Calculated properties

## HgZn$_{2}$S$_{3}$ (No. 43), vanadium dopant on a Zn site, site at 0 0 1.0, multiplicity 8, Wyckoff letter a
r2SCAN with HSE06 band edges results
(3+/2+) CTL above the VBM: 0.18 eV
(3+/2+) CTL below the CBM: 1.92 eV
(2+/+) CTL above the VBM: 0.33 eV
(2+/+) CTL below the CBM: 1.77 eV
(+/0) CTL above the VBM: 1.85 eV
(+/0) CTL below the CBM: 0.25 eV

## Sr$_{2}$PtZn$_{3}$Ge$_{4}$ (No. 115)
r²SCAN results
L*: 73
CIE a*: 5
b* value: -7
CIELAB chroma: 8

## Ba$_{3}$(AsO$_{4}$)$_{2}$ (No. 166)
r²SCAN results
Frohlich constant for electrons: 3.40
polaron binding energy for electrons: 127 meV
polaron-renormalized electron effective mass: 0.90 mₑ
Fröhlich coupling constant α for holes: 8.99
average LO phonon energy: 36 meV

## ZrTiCr$_{4}$ (No. 164)
r²SCAN results
electronic DOS at the Fermi energy: 0.63 per eV per atom

## La$_{6}$Co$_{13}$Tl (No. 140)
r²SCAN results
mean Bader basin volume V$_{Bader}$ of La: 26.5 Å3
mean Bader basin volume V$_{Bader}$ of Co: 13.9 Å3
mean Bader basin volume V$_{Bader}$ of Tl: 41.4 Å3

## SrMg$_{3}$SiN$_{4}$ (No. 88)
r²SCAN results
mean Bader basin volume V$_{Bader}$ of Sr: 16.7 Å3
mean Bader basin volume V$_{Bader}$ of Mg: 5.2 Å3
mean Bader basin volume V$_{Bader}$ of Si: 3.5 Å3
mean Bader basin volume V$_{Bader}$ of N: 19.1 Å3

## In$_{0.1875}$Al$_{0.75}$Ga$_{0.0625}$As/Ga$_{0.3125}$Al$_{0.6875}$As grown on GaAs(001)
HSE06 + SOC results
conduction-band offset (Ga0.3125Al0.6875As minus In0.1875Al0.75Ga0.0625As): 0.0777 eV
valence-band offset (In0.1875Al0.75Ga0.0625As minus Ga0.3125Al0.6875As): 0.0359 eV
calculated energy gap of In$_{0.1875}$Al$_{0.75}$Ga$_{0.0625}$As: 1.84 eV
calculated energy gap of Ga0.3125Al0.6875As: 1.95 eV

## Pt2AuIn (Pmmm)
r²SCAN results
electronic DOS at the Fermi energy: 0.24 per eV per atom